Calculated properties

Compound; Space group; Theory; Result
Sr3As2P; No. 189; LDA; "conventional cell volume (12 atoms) 338.4 Å³; volume per atom 28.20 Å³"
Tl2Co8La3; No. 164; r²SCAN; volume of the conventional unit cell (13 atoms) 252.3 Å³
SnPb7Rb24F48; No. 2; r²SCAN; cell volume (80 atoms) 1646 Å³
Ta4W3Nb2; No. 164; HSE12s; unit cell volume (Z = 1) 153.7 Å³
MnNi3La2Si4; No. 115; HSE; unit cell volume (10 atoms) 167.6 Å³
FeLaO3; No. 221; PET-OMat-S (machine-learned potential); "volume of the conventional unit cell 61.78 Å³; number of atoms in the cell 5"
RuBa2N2; No. 139; SCAN; volume of the conventional unit cell (10 atoms) 225.9 Å³
C15 ScAl2; Fd-3m; GGA-PBEsol; "volume of the conventional unit cell 426.9 Å³; number of formula units Z 8"
CrInSr2O5; No. 46; PBE+U; "cell volume V 525.2 Å³; number of formula units Z 4"
wurtzite InSb; -; GGA-PBEsol; volume of the unit cell (4 atoms) 138.6 Å³
AlHgSbTe; No. 25; r²SCAN; unit cell volume (8 atoms) 259.4 Å³
ordered NbS0.75Se1.25; No. 156; r2SCAN+D3(BJ); "unit-cell volume 255.0 Å³; number of atoms in the cell 12"
ZrHfMgBaO6; No. 47; GGA-PBEsol; "unit cell volume 139.2 Å³; number of formula units Z 1"
GaPdCaSr; No. 38; PET-OMat-S (machine-learned potential); "cell volume 225.7 Å³; number of atoms in the cell 8"
alpha-NO2; -; HSE06+D3(BJ); "cell volume 472.9 Å³; number of formula units Z 12; volume per atom 13.14 Å³"
HfZr3Ni2; P4mm; r²SCAN; "unit cell volume 109.9 Å³; number of formula units Z 1"
Ba2V2Te2O11; P21/m; GGA-PBE; unit cell volume (34 atoms) 578.7 Å³
Pb3Si; No. 115; r²SCAN; "volume of the conventional unit cell (Z = 1) 143.4 Å³; volume per atom 35.85 Å³"
Ba2InPO6; P4/mmm; PET-OMat-S (machine-learned potential); cell volume V (10 atoms) 138.0 Å³
Cu3Pd2Ba; No. 191; GGA-PBEsol; "unit cell volume 102.6 Å³; number of atoms in the cell 6"
CoCeSi; No. 189; r²SCAN; "volume of the conventional unit cell 148.6 Å³; number of atoms in the cell 9"
Ni7Mo3Ta2P11S2; No. 156; r²SCAN; "unit-cell volume 351.0 Å³; number of formula units Z 1"
γ′-Fe4N; No. 221; MACE-MPA-0 (machine-learned potential); "cell volume 53.88 Å³; number of atoms in the cell 5; volume per atom 10.78 Å³"
BiLi2; No. 63; r2SCAN+rVV10; "unit cell volume (24 atoms) 511.2 Å³; volume per atom 21.30 Å³"